[r²SCAN] Y2Ge3N4 (#115): unit-cell volume (36 atoms) = 541.8 Å³
[r²SCAN] Pb2SSe (#129): volume of the unit cell = 224.8 Å³, number of formula units Z = 2
[r2SCAN+rVV10] Zn2MnWS6 (#5): volume of the unit cell = 452.8 Å³, number of formula units Z = 2
[PET-OMat-S (machine-learned potential)] MoNi (#166): unit cell volume (hexagonal axes) = 80.77 Å³, number of formula units Z = 3
[r²SCAN] LuAgS2 (#109): volume of the unit cell (16 atoms) = 336.6 Å³, volume per atom = 21.04 Å³
[r2SCAN+rVV10] C8H7N3OS (#14): conventional cell volume = 788.8 Å³, number of formula units Z = 4, volume per atom = 9.860 Å³
[r²SCAN] Hf4AuH3 (#115): unit cell volume = 226.1 Å³, number of atoms in the cell = 16
[r²SCAN] Th2CuSi3 (#187): unit-cell volume = 121.1 Å³, number of atoms in the cell = 6, volume per atom = 20.19 Å³
[MACE-MPA-0 (machine-learned potential)] Zr2MoPd (P4/mmm): unit-cell volume = 74.18 Å³, number of atoms in the cell = 4, volume per atom = 18.55 Å³
[r2SCAN+rVV10] CaAu2 (#74): conventional cell volume (12 atoms) = 263.4 Å³, volume per atom = 21.95 Å³
[GGA-PBE] PbAs (#187): conventional cell volume = 51.78 Å³, number of formula units Z = 1
[PET-OMat-S (machine-learned potential)] NbW2C3 (#194): volume of the unit cell = 150.8 Å³, number of formula units Z = 2
[r2SCAN+rVV10] CuHgCl3 (C2/c): conventional cell volume = 916.0 Å³, number of atoms in the cell = 40, volume per atom = 22.90 Å³
[r2SCAN+rVV10] silver zinc tin sulfide (Ag2ZnSnS4) (#33): unit-cell volume = 724.2 Å³, number of atoms in the cell = 32, volume per atom = 22.63 Å³
[r²SCAN] ThPa2U (I4/mmm): cell volume V (Z = 2) = 207.0 Å³
[HSE] YAlCO (#186): unit cell volume (Z = 2) = 106.3 Å³